Within r2SCAN, a dilute Co solute in Ca4Ni3C5 [C2/m] (remark: it replaces Ni; with a chemical potential of -0.28 eV for the replaced atom) is found to have a heat of solution from its element of 0.13 eV. Fm-3m Pt(111)/P42/mnm GeO2(110), lattice match 3 was studied in r2SCAN+rVV10 with HSE06 band edges (remark: this method failed a lab check: a barrier's change between two metals on one substrate), where its electron barrier equals 0.897 eV and its hole barrier equals 2.85 eV. RbTl2NbBr8 [P2/m] was studied in r2SCAN+rVV10 shifted to the HSE06 gap, where its computed onset above band gap equals 0.10 eV, its onset of direct absorption at 10 per μm equals 1.38 eV and its efficiency of an ideal solar cell 0.5 μm thick by direct absorption equals 29.8 %. Within AFQMC on cohesion (against r2SCAN), AgScS2 [I41md] is found to have a correction by AFQMC to the cohesive energy of -0.02 eV per atom. Within r2SCAN, Ba2UN3 [Cmme] is found to have an electron effective mass of 1.10 m_e. Within r2SCAN+rVV10 shifted to the HSE06 gap, C13H9ClCu2N4 [P-1] is found to have a refractive index at 589 nm (at 50° from a) of 1.70, a refractive index at 589 nm (at 25° from b) of 2.06 and a refractive index at 589 nm (nearly perpendicular to the ab plane) of 2.44. Within r2SCAN+rVV10, Y3GaO6 [Cmc21] is found to have a volume of 13 Å³/atom. Within r2SCAN, La2GaAl [Amm2] is found to have a nearest neighbours (Ga–Al) of 2.62 Å, a nearest neighbours (La–Ga) of 3.27 Å and a nearest neighbours (La–Al) of 3.29 Å. Within HSE06+SOC, p-type carriers in NaLa(SO4)2 (sodium lanthanum double sulfate) [P-1] (remark: The holes are so heavy that they may hop rather than move in bands, which the calculation assumes) is found to have a Seebeck coefficient at 300 K (doping 1e+18 per cm³) of 723 μV/K, a Seebeck coefficient at 300 K (doping 1e+19 per cm³) of 525 μV/K, a Seebeck coefficient at 300 K (doping 1e+20 per cm³) of 326 μV/K and a Seebeck coefficient at 300 K (doping 1e+21 per cm³) of 129 μV/K. Within r2SCAN, Ru3CdAl4 [Pmmm] is found to have an electron-phonon coupling constant λ of 0.204 and an electrons' mean free path at 300 K of 19.35 nm. Within PBEsol, HgZnPb2Bi4 [I-4] (lattice fixed to that of HgZnSn2Bi4) is found to have a density of states within about 0.2 eV of the Fermi level of 0.221 states/eV per atom. Within r2SCAN+SOC, tetragonal scheelite bismuth vanadium tetraoxide (biaxially strained by +1.6% in the (001) plane, cell otherwise fixed) is found to have an electron effective mass of 1.28 m_e.